DFT results

MgSc<sub>2</sub>TaS<sub>6</sub> (C2/m) was studied in r2SCAN+rVV10, where its atomic volume equals 20.2 Å³ per atom.
KAg<sub>2</sub>Zn<sub>2</sub>Cl<sub>7</sub> (R32) was studied in r2SCAN+rVV10, where its atomic volume equals 34.5 Å³ per atom.
Within r2SCAN+rVV10, V<sub>2</sub>Pd<sub>3</sub>Au<sub>3</sub> (Fmmm) is found to have an atomic volume of 15.6 Å³ per atom.
Ta<sub>5</sub>Cu (Cmmm) was studied in GGA-PBEsol, where its atomic volume equals 16.7 Å³ per atom.